Computed values

F7SnY in No. 4 was studied in DFT (r2SCAN), where its theoretical non-polar reference's band gap equals 6.00 eV.
Gd2Ge2O7 (gadolinium pyrogermanate) in No. 1 was studied in DFT (r2SCAN), where its theoretical non-polar reference's band gap equals 4.39 eV.